Zr6AlSiC4 (P-6m2); GGA-PBE; cell volume V (12 atoms) 187.4 Å³
tetragonal Hf2NbTe2 (hafnium niobium telluride) (#139); LDA; unit cell volume (Z = 2) 226.2 Å³
trigonal AlBIn2N4 (#156); SevenNet-0 (machine-learned potential); unit cell volume (Z = 1) 98.12 Å³
monoclinic Ba2BiO6Sb; MACE-MPA-0 (machine-learned potential); cell volume 326.3 Å³; number of formula units Z 2
Ba2HfO4 (Pbam); r²SCAN; volume of the unit cell 235.6 Å³; number of atoms in the cell 14; volume per atom 16.83 Å³
orthorhombic Ba3Au4Ge4 (barium gold germanide) (#71); r²SCAN; unit cell volume 563.9 Å³; number of formula units Z 2
zero-dimensional perovskite Cs4PbBr6 (R-3c); rev-vdW-DF2; unit cell volume (hexagonal axes, Z = 6) 2780 Å³; volume per atom 42.12 Å³
cubic intermetallic Li3AlCu12 (#229); GGA-PBEsol; unit cell volume 371.2 Å³; number of formula units Z 2
zinc-blende HgS; LDA; unit cell volume (Z = 4) 201.0 Å³
rhombohedral W3C2 (tungsten carbide) (#167); MACE-MPA-0 (machine-learned potential); cell volume V (hexagonal axes, 30 atoms) 354.5 Å³
LiNbO2S (Cc); GGA-PBEsol; volume of the conventional unit cell 264.1 Å³; number of atoms in the cell 20
tetragonal Y2AlGe2 (yttrium aluminum germanide) (#127); r²SCAN; volume of the unit cell 210.8 Å³; number of atoms in the cell 10; volume per atom 21.08 Å³
hexagonal BiPSc2 (#194); optB88-vdW; volume of the unit cell (Z = 2) 180.1 Å³
BiMg2Fe3O9 (P6322); r2SCAN+U; volume of the conventional unit cell 340.5 Å³; number of formula units Z 2
LaTiNO2 (I212121); MACE-MPA-0+D3(BJ) (machine-learned potential); cell volume 245.4 Å³; number of atoms in the cell 20; volume per atom 12.27 Å³
KCuThS3 (Cmcm); r²SCAN; volume of the unit cell (24 atoms) 603.1 Å³; volume per atom 25.13 Å³
SrAuIn2Ge (I4mm); HSE03; unit cell volume 248.7 Å³; number of formula units Z 2
tetragonal SnCdO2 (tin cadmium oxide) (#99); LDA; conventional cell volume 64.39 Å³; number of formula units Z 1; volume per atom 16.10 Å³
hexagonal SSeZr (#187); PBE+D3(BJ); unit cell volume (6 atoms) 137.4 Å³; volume per atom 22.91 Å³
monoclinic LiCdPuO5 (lithium cadmium plutonium oxide) (#15); r²SCAN; unit cell volume 450.9 Å³; number of formula units Z 4; volume per atom 14.09 Å³
MgCu4Sn-type MgNi4Y; r²SCAN; cell volume V (Z = 4) 334.8 Å³; volume per atom 13.95 Å³
HfZrO (P3m1); r²SCAN; unit cell volume 47.05 Å³; number of atoms in the cell 3
orthorhombic URuB (uranium ruthenium boride) (#62); r²SCAN; conventional cell volume (12 atoms) 176.0 Å³; volume per atom 14.67 Å³
monoclinic Ru3Ge (ruthenium germanide) (#4); r²SCAN; unit cell volume (Z = 18) 1000 Å³
ZrTiNi2Ge4 (P4mm); BEEF-vdW; unit cell volume 125.7 Å³; number of atoms in the cell 8; volume per atom 15.71 Å³
triclinic MgSnF4 (magnesium tin fluoride) (#2); r²SCAN; unit-cell volume (Z = 2) 160.3 Å³; volume per atom 13.36 Å³
monoclinic C2N3Nb3Zr2 (#8); MACE-MPA-0 (machine-learned potential); unit cell volume 234.6 Å³; number of atoms in the cell 20
cubic Na6CdI8 (sodium cadmium iodide) (#225); HSE; unit cell volume (60 atoms) 2168 Å³; volume per atom 36.14 Å³
Ba2ScHO3 (I4mm); r2SCAN+rVV10; volume of the conventional unit cell (14 atoms) 231.4 Å³; volume per atom 16.53 Å³
TaTi2Mo3 (P4/mmm); GGA-PBEsol; volume of the unit cell 94.04 Å³; number of formula units Z 1
tetragonal CaLaBiO (calcium lanthanum bismuth oxide) (#129); r2SCAN+rVV10; unit cell volume (8 atoms) 203.4 Å³
tetragonal intermetallic Hf2Zn (#139); GGA-PBEsol; volume of the unit cell 114.3 Å³; number of formula units Z 2